At the OFR2 level, CdSb-type zinc monoantimonide shows a unit cell volume (Z = 8) of 379.2 Å³ and a volume per atom of 23.70 Å³. At the r2SCAN meta-GGA level, Al5Cu (P4/mmm) shows a unit cell volume of 89.86 Å³ and a number of formula units Z of 1. At the DFT (PBEsol) level, MoN2Ta2W (P21/m) shows a unit cell volume of 146.7 Å³, a number of formula units Z of 2 and a volume per atom of 12.23 Å³. According to DFT-LDA, Cd2Se3Zn (I-4m2) has a unit cell volume of 300.6 Å³ and a number of formula units Z of 2. According to HSEsol, MoN4Ru2Ti (P3m1) has a unit cell volume (Z = 1) of 77.40 Å³. At the AM05 level, LaTi2Zn (P4mm) shows a unit cell volume (Z = 1) of 79.66 Å³. At the MACE-MPA-0 (machine-learned potential) level, Ag2BiO6Sb (R3) (remark: doubtful: it relaxed to a cell whose proportions differ from the given one's by over 8%) shows a unit cell volume (hexagonal axes) of 446.5 Å³ and a number of formula units Z of 3. According to DFT (PBEsol), Mn3NiTa2 (P63/mmc) has a unit cell volume (Z = 2) of 151.1 Å³.